TPSS run on Pd₄Pt₄WMo (space group P2/m), 1 + 1 superlattice finished: density of states within about 0.4 eV of the Fermi energy = 0.784 states/eV per atom
optB88-vdW run on AuNi₄Ti (space group F-43m), at 7.5 GPa finished: density of states within about 0.2 eV of the Fermi energy = 0.645 states/eV per atom
r2SCAN run on FeTa₂Si₂ (space group C2/m) finished: calculated VBM–CBM gap = 0.00 eV
PBEsol run on PdCuZnAl (space group F-43m) finished: lowest optical phonon frequency at Γ (imaginary shown as negative) = 131.0 cm^-1
r²SCAN with hybrid band edges run on amorphous Al0.9Pr0.1O1.5 on 4H-SiC (remark: a learned potential made the glass; this method failed a lab check: barrier for electrons; 4f levels left out) finished: electron tunneling barrier = 0.885 eV
r2SCAN run on Sn₂Nb₄CN (space group P-3m1), 119Sn Mössbauer parameters finished: isomeric shift of Sn referred to CaSnO₃ or SnO₂ = 1.95 mm/s, ΔEQ(Sn) = 2.10 mm/s, EFG tensor eigenvalue Vzz for Sn = -25.3 ×10²¹ V/m², EFG asymmetry parameter η at the Sn site = 0.00
r²SCAN with HSE06 band edges run on wurtzite-derived ZnSiN₂, silicon-on-zinc antisite, in the growth that favours it most finished: formation energy for EF in the middle of the band gap = 1.41 eV
r²SCAN with HSE06 band edges run on MgCu₂SiS₄ (space group I-42m), magnesium vacancy, in the growth that favours it most finished: formation energy for EF in the middle of the band gap = 0.46 eV